Simulation summary

According to DFT-r2SCAN, Ge1 Mn1 Ti1 [P-62m] has a largest atomic magnetic moment of 3.38 μ_B, a μ0M of 0.66 T, an unsigned degree of spin polarisation at EF of 22 % and an energy gain of the FM state over the most stable alternative spin configuration of 118 meV per magnetic atom.

At the r2SCAN with HSE06 band edges level, H in an interstitial position in silver orthosilicate [P42/n] shows a no. of unpaired e⁻ (charge +1) of 0.00, a no. of unpaired e⁻ (charge 0) of 1 and a no. of unpaired e⁻ (charge -1) of 0.00.

According to DFT-r2SCAN, tin-119 Mössbauer spectra of S5 Sn1 Tb2 [Pbam] has a chemical isomer shift of tin relative to SnO2 or CaSnO3 of 1.22 mm/s, a nuclear quadrupole splitting of Sn of -0.28 mm/s, a Vzz(Sn) of 3.13 ×10²¹ V/m² and an asymmetry parameter of the electric field gradient at Sn of 0.68.

According to r2SCAN+U, the (110) surface of α-MnMoO4-type CrVO4 [C2/m] (ending in O over O and Cr) has a surface energy γ of 0.66 J m⁻².

According to DFT-PBEsol, Pt1 S1 Si1 [Pca21] (at 10 GPa) (remark: without LO-TO splitting) has a top zone-centre optical mode of 474 cm⁻¹.

At the DFT-r2SCAN level, Ni1 Ta1(111) [Cmcm] (without spin polarization) shows a work function of 4.53 eV.

According to DFT-r2SCAN, Pd3 Pt4 Si1 [I4/mmm] (+2.25% shear deformation between [110] and [001]) has a softest optical mode frequency at q = 0 (negative if unstable) of 69.44 cm⁻¹.

According to DFT-PBEsol, Fe6 Ga2 In1 Ti3 [Immm] has a bulk modulus B of 201 GPa.

At the rev-vdW-DF2 level, ordered VSe1.25S0.75 [Cm] shows a density of electronic states g(E) within roughly 0.4 eV on either side of the Fermi level of 0.630 states/eV per atom, a spin polarization near EF of 19.40 % and a maximum local spin moment of 0.913 μ_B.

At the r2SCAN+rVV10 level, the Sn(100)/Sr2TiO4(001) interface shows a minimum interfacial distance of 2.21 Å and an interface dipole potential step ΔV of 2.42 eV.

At the r2SCAN+rVV10 level, ZrSO [Pnma] shows a hole effective mass mh* harmonically averaged over directions of 0.797 m_0.

According to DFT-r2SCAN, Co3 Ni1 [P63/mmc] has a ρ of 9.22 g/cm3, an energy of cohesion of 4.73 eV per atom and a DOS(EF) of 0.50 per eV per atom.

At the DFT-r2SCAN level, Ga4 Ni3 Pd1 Y2 [P-4m2] shows a mean Bader charge on yttrium atoms of 1.75 e, a mean Bader charge on nickel atoms of -0.73 e, a mean Bader charge on palladium atoms of -0.84 e and a mean Bader charge on gallium atoms of -0.12 e.

At the DFT-r2SCAN level, Bi1 Rh2 Sc1 [Fm-3m] shows a magnetic moment at the Rh site of 0.29 μ_B and a magnetic moment at the Bi site of 0.04 μ_B.

At the r2SCAN+rVV10 level, Sn(100) on MgTiO3(10−14) (ilmenite structure) (remark: this method failed a lab check: a work of adhesion's change between two substrates) shows a work of separation W_sep of 0.49 J m⁻², an interfacial work of adhesion (bounded above by 2γ of the metal) of 0.49 J m⁻² and a contact angle θ of 100 deg.

At the DFT-r2SCAN level, a neutral Ru monovacancy in Al2 Ru1 [Fddd] (Ru-rich) shows a Δμ_tot of 0.0 μ_B.